Simulation summary

[r2SCAN meta-GGA] cerium tetraboride (CeB₄) in P4/mbm, tetragonal: m_spin(Ce) = 0.00 μB